At the r2SCAN0 level, Ca$_{3}$Ga$_{2}$As$_{4}$ (No. 15) shows a unit-cell volume (36 atoms) of 869.3 Å³. According to PBEsol, Li$_{2}$MoO$_{4}$ (No. 14) has a unit-cell volume (Z = 4) of 370.4 Å³. According to r2SCAN+rVV10, Fr2NaSbBr6 (Fm-3m) has a unit-cell volume (40 atoms) of 1438 Å³. At the r²SCAN level, SrZnSi (No. 194) shows a unit-cell volume (6 atoms) of 142.7 Å³ and a volume per atom of 23.79 Å³. According to r²SCAN, AgZn7 (Fm-3m) has a unit-cell volume (Z = 4) of 465.6 Å³ and a volume per atom of 14.55 Å³. At the r²SCAN level, CuHfF$_{2}$ (No. 13) shows a unit-cell volume (Z = 18) of 923.8 Å³ and a volume per atom of 12.83 Å³. At the r2SCAN+rVV10 level, NiInHfTe$_{3}$ (No. 11) shows a unit-cell volume of 323.6 Å³, a number of atoms in the cell of 12 and a volume per atom of 26.97 Å³. At the PET-OMAD-S+D3(BJ) (machine-learned potential) level, InGaS$_{2}$ (No. 160) shows a unit-cell volume (hexagonal axes, 12 atoms) of 266.9 Å³ and a volume per atom of 22.24 Å³. According to r2SCAN+rVV10, Ag$_{3}$OsF$_{8}$ (No. 3) has a unit-cell volume of 176.9 Å³ and a number of atoms in the cell of 12. According to r²SCAN, InAlP$_{2}$ (No. 156) has a unit-cell volume of 91.93 Å³ and a number of atoms in the cell of 4. At the PBEsol level, zircon GdVO$_{4}$ shows a unit-cell volume of 325.0 Å³ and a number of formula units Z of 4. According to HSE06, Nb$_{6}$InBi (No. 200) has a unit-cell volume (8 atoms) of 149.9 Å³. At the r2SCAN+U+rVV10 level, CuSi$_{2}$O$_{5}$ (No. 55) shows a unit-cell volume of 185.9 Å³ and a number of formula units Z of 2. At the MACE-MPA-0 (machine-learned potential) level, HgZn$_{2}$S$_{3}$ (No. 8) shows a unit-cell volume of 268.5 Å³ and a number of atoms in the cell of 12. According to PBE, HfZr$_{4}$Ta$_{2}$N$_{7}$ (No. 12) has a unit-cell volume (Z = 2) of 325.8 Å³. According to optB86b-vdW, ZrNbSe$_{4}$ (No. 10) has a unit-cell volume of 138.7 Å³, a number of atoms in the cell of 6 and a volume per atom of 23.11 Å³. At the SOGGA level, Ba2ScAsO6 (Fm-3m) shows a unit-cell volume of 504.0 Å³ and a number of formula units Z of 4. At the HSE06 level, Ba$_{2}$Y$_{2}$AsP (No. 74) shows a unit-cell volume (24 atoms) of 878.6 Å³. According to r²SCAN, Ca2WO5 (C2/c) has a unit-cell volume (64 atoms) of 790.4 Å³. At the r²SCAN level, SiC (No. 194) shows a unit-cell volume (Z = 2) of 33.25 Å³. At the PBE level, cubic PbHfO3 (Pm-3m) shows a unit-cell volume (Z = 1) of 70.96 Å³. According to r²SCAN, Mg7Cd3Tl4 (R3) has a unit-cell volume (hexagonal axes) of 978.2 Å³ and a number of atoms in the cell of 42. At the MACE-MPA-0 (machine-learned potential) level, Fe2PtNi3 (R-3m) shows a unit-cell volume (hexagonal axes, 36 atoms) of 436.9 Å³. At the MACE-MPA-0 (machine-learned potential) level, FeNiB2 (Amm2) shows a unit-cell volume (Z = 2) of 62.62 Å³.